Simulation summary

formula  space group  case  method  remark  result
SrCa₂(PO₄)₂  R3̄m, rhombohedral  electrons as charge carriers  r2SCAN with spin–orbit coupling  -  peak thermoelectric power factor per relaxation time at 300 K 11 ×10¹⁰ W/(m K² s); peak thermoelectric power factor per relaxation time at 600 K 29 ×10¹⁰ W/(m K² s); peak thermoelectric power factor per relaxation time at 900 K 48 ×10¹⁰ W/(m K² s)
Y₄N₂Te₂S  C2/m, monoclinic  electrons as charge carriers  HSE06 with spin–orbit coupling  -  peak thermoelectric power factor per relaxation time at 300 K 11 ×10¹⁰ W/(m K² s); peak thermoelectric power factor per relaxation time at 600 K 21 ×10¹⁰ W/(m K² s); peak thermoelectric power factor per relaxation time at 900 K 28 ×10¹⁰ W/(m K² s)
MgMo₂O₇  P2₁/c, monoclinic  hole carriers  HSE06 with spin–orbit coupling  The holes are so heavy that they may hop rather than move in bands, which the calculation assumes  peak thermoelectric power factor per relaxation time at 300 K 5.1 ×10¹⁰ W/(m K² s); peak thermoelectric power factor per relaxation time at 600 K 5.8 ×10¹⁰ W/(m K² s); peak thermoelectric power factor per relaxation time at 900 K 6.0 ×10¹⁰ W/(m K² s)
RuAl₂  I4/mmm, tetragonal  hole carriers  HSE06 with spin–orbit coupling  -  maximum PF/τ at 300 K with a Seebeck coefficient of at least 100 μV/K in magnitude 8.4 ×10¹⁰ W/(m K² s); maximum PF/τ at 600 K with a Seebeck coefficient of at least 100 μV/K in magnitude 42 ×10¹⁰ W/(m K² s)